barium calcium tungsten nitride BaCa2WN4 [Pmn2_1, #31] / r2SCAN shifted to the HSE06 gap / direct optical absorption onset E_onset at 1 μm⁻¹: 3.77 eV / computed onset–gap separation (E_onset − E_gap): 0.21 eV / direct optical absorption onset E_onset at 10 μm⁻¹: 4.02 eV / linear absorption coefficient (direct transitions, 589 nm): 0.00 per μm / maximum theoretical PV efficiency for a 0.5-micrometer-thick absorber (direct absorption only): 0.4 %
sodium indium fluoride Na6InF12 [R-3, #148] / r2SCAN shifted to the HSE06 gap / direct optical absorption onset E_onset at 1 μm⁻¹: 3.68 eV / computed onset–gap separation (E_onset − E_gap): 0.57 eV / direct optical absorption onset E_onset at 10 μm⁻¹: 4.04 eV / linear absorption coefficient (direct transitions, 589 nm): 0.00 per μm / maximum theoretical PV efficiency for a 0.5-micrometer-thick absorber (direct absorption only): 1.1 %
ZnCo3(P2O7)2 [P2_1/c, #14] / r2SCAN+U shifted to the HSE06 gap / direct optical absorption onset E_onset at 1 μm⁻¹: 4.55 eV / computed onset–gap separation (E_onset − E_gap): 0.18 eV / direct optical absorption onset E_onset at 10 μm⁻¹: 6.54 eV / linear absorption coefficient (direct transitions, 589 nm): 0.00 per μm / maximum theoretical PV efficiency for a 0.5-micrometer-thick absorber (direct absorption only): 0.0 %
Ra2Mg(BO3)2 [R-3m, #166] / r2SCAN shifted to the HSE06 gap / direct optical absorption onset E_onset at 1 μm⁻¹: 6.53 eV / computed onset–gap separation (E_onset − E_gap): 0.46 eV / direct optical absorption onset E_onset at 10 μm⁻¹: 7.64 eV / linear absorption coefficient (direct transitions, 589 nm): 0.00 per μm / maximum theoretical PV efficiency for a 0.5-micrometer-thick absorber (direct absorption only): 0.0 %
aragonite-type AmBO3 / r2SCAN shifted to the HSE06 gap / direct optical absorption onset E_onset at 1 μm⁻¹: 3.46 eV / computed onset–gap separation (E_onset − E_gap): 0.05 eV / direct optical absorption onset E_onset at 10 μm⁻¹: 3.49 eV / linear absorption coefficient (direct transitions, 589 nm): 0.00 per μm / maximum theoretical PV efficiency for a 0.5-micrometer-thick absorber (direct absorption only): 1.4 %
SrCa(CO3)2 [Pmc2_1, #26] / r2SCAN shifted to the HSE06 gap / direct optical absorption onset E_onset at 1 μm⁻¹: 7.19 eV / computed onset–gap separation (E_onset − E_gap): 0.41 eV / direct optical absorption onset E_onset at 10 μm⁻¹: 8.35 eV / linear absorption coefficient (direct transitions, 589 nm): 0.00 per μm / maximum theoretical PV efficiency for a 0.5-micrometer-thick absorber (direct absorption only): 0.0 %
calcium hafnium chloride CaHfCl6 [P-31c, #163] / r2SCAN+rVV10 shifted to the HSE06 gap / direct optical absorption onset E_onset at 1 μm⁻¹: 5.67 eV / computed onset–gap separation (E_onset − E_gap): 0.13 eV / direct optical absorption onset E_onset at 10 μm⁻¹: 5.75 eV / linear absorption coefficient (direct transitions, 589 nm): 0.00 per μm / maximum theoretical PV efficiency for a 0.5-micrometer-thick absorber (direct absorption only): 0.0 %
CmIO5 [C2/c, #15] / r2SCAN shifted to the HSE06 gap / direct optical absorption onset E_onset at 1 μm⁻¹: 3.01 eV / computed onset–gap separation (E_onset − E_gap): 0.16 eV / direct optical absorption onset E_onset at 10 μm⁻¹: 3.53 eV / linear absorption coefficient (direct transitions, 589 nm): 0.00 per μm / maximum theoretical PV efficiency for a 0.5-micrometer-thick absorber (direct absorption only): 4.3 %
Er(OH)3 [P6_3/m, #176] / r2SCAN shifted to the HSE06 gap (remark: 4f levels left out) / direct optical absorption onset E_onset at 1 μm⁻¹: 5.57 eV / computed onset–gap separation (E_onset − E_gap): 0.06 eV / direct optical absorption onset E_onset at 10 μm⁻¹: 6.62 eV / linear absorption coefficient (direct transitions, 589 nm): 0.00 per μm / maximum theoretical PV efficiency for a 0.5-micrometer-thick absorber (direct absorption only): 0.0 %
Y3GeO5(OH)3 [P2_1/m, #11] / r2SCAN shifted to the HSE06 gap / direct optical absorption onset E_onset at 1 μm⁻¹: 6.30 eV / computed onset–gap separation (E_onset − E_gap): 0.20 eV / direct optical absorption onset E_onset at 10 μm⁻¹: 6.97 eV / linear absorption coefficient (direct transitions, 589 nm): 0.00 per μm / maximum theoretical PV efficiency for a 0.5-micrometer-thick absorber (direct absorption only): 0.0 %